Simulation summary

Task: estimate the r2SCAN with HSE06 band edges result for Ge substituting for B (Ge_B) in Ca3(BO3)2 (space group R-3c, No. 167) (remark: further charges may be stable).
Answer: zero phonon line (electron capture at charge 0) 3.55 eV, relaxation energy (electron capture at charge 0) 1.34 eV, mean phonon energy (electron capture at charge 0) 76 meV, lower bound on the Huang Rhys factor (electron capture at charge 0) 17.7, classical barrier to nonradiative capture (electron capture at charge 0) 0.91 eV and emission peak if radiative (electron capture at charge 0) 2.21 eV

Q: What does r2SCAN+rVV10 with HSE06 band edges give for C on As's site in Sr4SbAsO (space group I4mm)?
A: The zero phonon line (hole capture at charge -1) is 0.94 eV, the relaxation energy (hole capture at charge -1) is 0.43 eV, the mean phonon energy (hole capture at charge -1) is 27 meV, the lower bound on the Huang Rhys factor (hole capture at charge -1) is 15.9, the classical barrier to nonradiative capture (hole capture at charge -1) is 0.15 eV and the emission peak if radiative (hole capture at charge -1) is 0.51 eV.

Task: estimate the r2SCAN with HSE06 band edges result for a missing Ga atom (v_Ga) in BaGa(BO3)F2 (space group P63/m, No. 176).
Answer: zero phonon line (electron capture at charge -2) 3.97 eV, relaxation energy (electron capture at charge -2) 1.07 eV, mean phonon energy (electron capture at charge -2) 87 meV, classical barrier to nonradiative capture (electron capture at charge -2) 1.96 eV, emission peak if radiative (electron capture at charge -2) 2.90 eV and emission width at 300 K (electron capture at charge -2) 0.74 eV

Q: What does r2SCAN+rVV10 with HSE06 band edges give for Si substituting for P (Si_P) in Ba3Sn2P4 (space group P21/c, No. 14) (Wyckoff 4e, x = 0.47, y = 0.07, z = 0.28) (remark: further charges may be stable)?
A: The zero phonon line (electron capture at charge 0) is 0.74 eV, the relaxation energy (electron capture at charge 0) is 0.15 eV, the mean phonon energy (electron capture at charge 0) is 25 meV, the lower bound on the Huang Rhys factor (electron capture at charge 0) is 6.1, the classical barrier to nonradiative capture (electron capture at charge 0) is 0.55 eV and the emission peak if radiative (electron capture at charge 0) is 0.58 eV.

Task: estimate the r2SCAN with HSE06 band edges result for Er vacancy in KErO2 (space group R-3m).
Answer: zero phonon line (electron capture at charge -2) 3.37 eV, relaxation energy (electron capture at charge -2) 1.13 eV, mean phonon energy (electron capture at charge -2) 41 meV, lower bound on the Huang Rhys factor (electron capture at charge -2) 27.7, classical barrier to nonradiative capture (electron capture at charge -2) 1.12 eV and emission peak if radiative (electron capture at charge -2) 2.25 eV

Q: What does r2SCAN with HSE06 band edges give for Nb on C's site in 4H-SiC (space group P63mc) (site 2a at 0 0 0.19)?
A: The zero phonon line (electron capture at charge +2) is 1.61 eV and the emission peak if radiative (electron capture at charge +2) is 1.50 eV.

Task: estimate the r2SCAN with HSE06 band edges result for Zn vacancy in CdZn2S3 (space group Cc) (site 4a at 0.0 0.25 0.5).
Answer: zero phonon line (electron capture at charge -1) 1.61 eV, relaxation energy (electron capture at charge -1) 0.38 eV, mean phonon energy (electron capture at charge -1) 22 meV, lower bound on the Huang Rhys factor (electron capture at charge -1) 17.2, classical barrier to nonradiative capture (electron capture at charge -1) 0.98 eV and emission peak if radiative (electron capture at charge -1) 1.23 eV

Task: estimate the r2SCAN with HSE06 band edges result for H in an interstitial position (H_i) in MnAlSi (space group I4mm, No. 107).
Answer: zero phonon line (hole capture at charge 0) 1.44 eV, relaxation energy (hole capture at charge 0) 0.11 eV, emission peak if radiative (hole capture at charge 0) 1.33 eV and emission width at 300 K (hole capture at charge 0) 0.18 eV

Q: What does r2SCAN with HSE06 band edges give for O substituting for F (O_F) in fluorite CaF2?
A: The zero phonon line (electron capture at charge 0) is 5.29 eV, the relaxation energy (electron capture at charge 0) is 1.95 eV, the mean phonon energy (electron capture at charge 0) is 43 meV, the lower bound on the Huang Rhys factor (electron capture at charge 0) is 45.8, the classical barrier to nonradiative capture (electron capture at charge 0) is 1.43 eV and the emission peak if radiative (electron capture at charge 0) is 3.34 eV.

Q: What does r2SCAN with HSE06 band edges give for O on As's site in chalcopyrite ZnGeAs2 (space group I-42d)?
A: The zero phonon line (electron capture at charge 0) is 0.58 eV, the relaxation energy (electron capture at charge 0) is 0.38 eV, the mean phonon energy (electron capture at charge 0) is 23 meV, the lower bound on the Huang Rhys factor (electron capture at charge 0) is 16.7 and the classical barrier to nonradiative capture (electron capture at charge 0) is 0.03 eV.

Q: What does r2SCAN with HSE06 band edges give for a La-on-Al antisite (La_Al) in La4Al2O9 (space group P21/c, No. 14) (Wyckoff 4e, x = 0.15, y = 0.19, z = 0.62)?
A: The zero phonon line (electron capture at charge +1) is 4.65 eV, the relaxation energy (electron capture at charge +1) is 1.42 eV, the mean phonon energy (electron capture at charge +1) is 53 meV, the lower bound on the Huang Rhys factor (electron capture at charge +1) is 26.6, the classical barrier to nonradiative capture (electron capture at charge +1) is 1.84 eV and the emission peak if radiative (electron capture at charge +1) is 3.23 eV.

Q: What does r2SCAN with HSE06 band edges give for N substituting for O (N_O) in Pb3ZrTi2O9 (space group Cm, No. 8) (Wyckoff position 4b at (0.2, 0.25, -0.03))?
A: The zero phonon line (electron capture at charge 0) is 2.65 eV.

Task: estimate the r2SCAN with HSE06 band edges result for Si substituting for As (Si_As) in SrAgAsO4 (space group Cmcm, No. 63) (remark: further charges may be stable).
Answer: zero phonon line (electron capture at charge 0) 1.95 eV, relaxation energy (electron capture at charge 0) 1.00 eV, mean phonon energy (electron capture at charge 0) 59 meV, lower bound on the Huang Rhys factor (electron capture at charge 0) 16.9, classical barrier to nonradiative capture (electron capture at charge 0) 0.22 eV and emission peak if radiative (electron capture at charge 0) 0.95 eV

Task: estimate the r2SCAN with HSE06 band edges result for a missing Li atom (v_Li) in LiAsF6 (space group R-3, No. 148) (remark: further charges may be stable).
Answer: zero phonon line (electron capture at charge 0) 5.44 eV, relaxation energy (electron capture at charge 0) 2.43 eV, mean phonon energy (electron capture at charge 0) 50 meV, lower bound on the Huang Rhys factor (electron capture at charge 0) 48.5, classical barrier to nonradiative capture (electron capture at charge 0) 0.94 eV and emission peak if radiative (electron capture at charge 0) 3.02 eV

Task: estimate the r2SCAN+rVV10 with HSE06 band edges result for Tl substituting for Pb (Tl_Pb) in PbIBr (space group Pnma, No. 62).
Answer: zero phonon line (electron capture at charge 0) 2.72 eV, relaxation energy (electron capture at charge 0) 0.78 eV, mean phonon energy (electron capture at charge 0) 10 meV, lower bound on the Huang Rhys factor (electron capture at charge 0) 74.9, classical barrier to nonradiative capture (electron capture at charge 0) 1.19 eV and emission peak if radiative (electron capture at charge 0) 1.93 eV

Q: What does r2SCAN with HSE06 band edges give for a missing O atom (v_O) in double perovskite Ba2InTaO6 (remark: further charges may be stable)?
A: The zero phonon line (hole capture at charge +1) is 2.98 eV, the relaxation energy (hole capture at charge +1) is 1.10 eV, the mean phonon energy (hole capture at charge +1) is 51 meV, the lower bound on the Huang Rhys factor (hole capture at charge +1) is 21.6, the classical barrier to nonradiative capture (hole capture at charge +1) is 0.81 eV and the emission peak if radiative (hole capture at charge +1) is 1.88 eV.

Task: estimate the r2SCAN with HSE06 band edges result for F on Se's site in Al2Se3 (space group Cc) (site 4a at 0.2 0.09 0.63).
Answer: zero phonon line (hole capture at charge 0) 1.81 eV, relaxation energy (hole capture at charge 0) 1.18 eV, mean phonon energy (hole capture at charge 0) 30 meV, lower bound on the Huang Rhys factor (hole capture at charge 0) 38.6, classical barrier to nonradiative capture (hole capture at charge 0) 0.09 eV and emission peak if radiative (hole capture at charge 0) 0.63 eV

Task: estimate the r2SCAN+rVV10 with HSE06 band edges result for Mg substituting for Y (Mg_Y) in LiCaYBr6 (space group P-31c, No. 163) (remark: further charges may be stable).
Answer: zero phonon line (electron capture at charge 0) 3.74 eV, relaxation energy (electron capture at charge 0) 1.34 eV, mean phonon energy (electron capture at charge 0) 22 meV, lower bound on the Huang Rhys factor (electron capture at charge 0) 60.8, classical barrier to nonradiative capture (electron capture at charge 0) 1.07 eV and emission peak if radiative (electron capture at charge 0) 2.39 eV

Task: estimate the r2SCAN with HSE06 band edges result for interstitial Ta (Ta_i) in M-YTaO4 (remark: further charges may be stable).
Answer: zero phonon line (hole capture at charge +3) 2.96 eV, relaxation energy (hole capture at charge +3) 0.89 eV, mean phonon energy (hole capture at charge +3) 55 meV, lower bound on the Huang Rhys factor (hole capture at charge +3) 16.1 and emission peak if radiative (hole capture at charge +3) 2.07 eV

Task: estimate the r2SCAN with HSE06 band edges result for a missing Zr atom (v_Zr) in orthorhombic SrZrO3 (space group Pnma, No. 62).
Answer: zero phonon line (electron capture at charge 0) 3.41 eV and relaxation energy (electron capture at charge 0) 3.20 eV

Task: estimate the r2SCAN+rVV10 with HSE06 band edges result for a missing S atom (v_S) in NaInSnS4 (space group I-4, No. 82).
Answer: zero phonon line (hole capture at charge +1) 1.62 eV, relaxation energy (hole capture at charge +1) 0.79 eV, mean phonon energy (hole capture at charge +1) 23 meV, classical barrier to nonradiative capture (hole capture at charge +1) 0.21 eV, emission peak if radiative (hole capture at charge +1) 0.82 eV and emission width at 300 K (hole capture at charge +1) 0.49 eV

Task: estimate the r2SCAN with HSE06 band edges result for interstitial Lu in scheelite LuNbO4 (space group I41/a).
Answer: zero phonon line (hole capture at charge +2) 3.45 eV, relaxation energy (hole capture at charge +2) 0.97 eV, mean phonon energy (hole capture at charge +2) 65 meV, lower bound on the Huang Rhys factor (hole capture at charge +2) 14.8, classical barrier to nonradiative capture (hole capture at charge +2) 1.59 eV and emission peak if radiative (hole capture at charge +2) 2.48 eV

Task: estimate the r2SCAN with HSE06 band edges result for a missing Dy atom (v_Dy) in DyBi2O4I (space group P4/mmm, No. 123).
Answer: zero phonon line (electron capture at charge -2) 1.67 eV, relaxation energy (electron capture at charge -2) 0.91 eV, mean phonon energy (electron capture at charge -2) 37 meV, lower bound on the Huang Rhys factor (electron capture at charge -2) 24.4, classical barrier to nonradiative capture (electron capture at charge -2) 0.16 eV and emission peak if radiative (electron capture at charge -2) 0.75 eV

Q: What does HSE06 give for interstitial N (N_i) in Ga7BN8 (space group Cm, No. 8) (remark: further charges may be stable)?
A: The zero phonon line (electron capture at charge +1) is 2.26 eV, the relaxation energy (electron capture at charge +1) is 0.92 eV, the mean phonon energy (electron capture at charge +1) is 94 meV, the lower bound on the Huang Rhys factor (electron capture at charge +1) is 9.8, the classical barrier to nonradiative capture (electron capture at charge +1) is 0.48 eV and the emission peak if radiative (electron capture at charge +1) is 1.33 eV.

Task: estimate the r2SCAN with HSE06 band edges result for interstitial Ti (Ti_i) in orthorhombic La2TiO5 (remark: further charges may be stable).
Answer: zero phonon line (hole capture at charge +3) 3.01 eV, relaxation energy (hole capture at charge +3) 1.12 eV, mean phonon energy (hole capture at charge +3) 67 meV, lower bound on the Huang Rhys factor (hole capture at charge +3) 16.7 and emission peak if radiative (hole capture at charge +3) 1.89 eV

Task: estimate the r2SCAN with HSE06 band edges result for a missing Al atom (v_Al) in zinc blende AlP (remark: further charges may be stable).
Answer: zero phonon line (electron capture at charge 0) 1.24 eV, relaxation energy (electron capture at charge 0) 0.35 eV, mean phonon energy (electron capture at charge 0) 32 meV, lower bound on the Huang Rhys factor (electron capture at charge 0) 10.8, classical barrier to nonradiative capture (electron capture at charge 0) 0.57 eV and emission peak if radiative (electron capture at charge 0) 0.89 eV

Task: estimate the r2SCAN with HSE06 band edges result for a missing S atom (v_S) in Ba2LaAg5S6 (space group C2/m, No. 12) (crystallographic site 4i, (x, y, z) = (0.41, 0, 0.26)) (remark: further charges may be stable; From another starting structure this defect rearranged the whole cell, so a lower form exists, its energies are upper limits, and its levels may be wrong).
Answer: zero phonon line (electron capture at charge +2) 1.25 eV, relaxation energy (electron capture at charge +2) 0.76 eV, mean phonon energy (electron capture at charge +2) 12 meV, lower bound on the Huang Rhys factor (electron capture at charge +2) 63.2, classical barrier to nonradiative capture (electron capture at charge +2) 0.08 eV and emission peak if radiative (electron capture at charge +2) 0.49 eV

Task: estimate the r2SCAN+rVV10 with HSE06 band edges result for F substituting for Te (F_Te) in ScSbTe3 (space group Pnma, No. 62) (Wyckoff position 4c at (0.49, 0.25, 0.62)).
Answer: zero phonon line (hole capture at charge -1) 0.68 eV, relaxation energy (hole capture at charge -1) 0.34 eV, mean phonon energy (hole capture at charge -1) 11 meV, lower bound on the Huang Rhys factor (hole capture at charge -1) 30.7, classical barrier to nonradiative capture (hole capture at charge -1) 0.09 eV and emission peak if radiative (hole capture at charge -1) 0.34 eV

Task: estimate the r2SCAN with HSE06 band edges result for Eu substituting for Mg (Eu_Mg) in β-Mg2V2O7 (crystallographic site 2i, (x, y, z) = (0.07, 0.29, 0.58)).
Answer: zero phonon line (hole capture at charge 0) 2.79 eV, relaxation energy (hole capture at charge 0) 0.51 eV, mean phonon energy (hole capture at charge 0) 82 meV, lower bound on the Huang Rhys factor (hole capture at charge 0) 6.2, classical barrier to nonradiative capture (hole capture at charge 0) 2.58 eV and emission peak if radiative (hole capture at charge 0) 2.28 eV

Q: What does r2SCAN+rVV10 with HSE06 band edges give for a missing Zn atom (v_Zn) in Mg4ZnSe5 (space group R3m, No. 160) (remark: further charges may be stable)?
A: The zero phonon line (electron capture at charge -1) is 1.21 eV, the relaxation energy (electron capture at charge -1) is 0.51 eV, the mean phonon energy (electron capture at charge -1) is 25 meV, the lower bound on the Huang Rhys factor (electron capture at charge -1) is 20.4, the classical barrier to nonradiative capture (electron capture at charge -1) is 0.23 eV and the emission peak if radiative (electron capture at charge -1) is 0.69 eV.

Q: What does r2SCAN with HSE06 band edges give for N substituting for O (N_O) in BaHf(PO4)2 (space group P-3m1, No. 164) (crystallographic site 6i, (x, y, z) = (0.18, 0.82, 0.33)) (remark: The perfect crystal gains by a distortion that a defect or a carrier set off in another calculation, so it is probably unstable at 0 K, and these numbers are for the undistorted form)?
A: The zero phonon line (electron capture at charge 0) is 3.77 eV.

Q: What does r2SCAN with HSE06 band edges give for interstitial Cu in Pb5O4(SO4) (space group P21/c)?
A: The zero phonon line (electron capture at charge +2) is 2.63 eV, the relaxation energy (electron capture at charge +2) is 1.47 eV, the mean phonon energy (electron capture at charge +2) is 38 meV, the classical barrier to nonradiative capture (electron capture at charge +2) is 0.23 eV, the emission peak if radiative (electron capture at charge +2) is 1.17 eV and the emission width at 300 K (electron capture at charge +2) is 0.70 eV.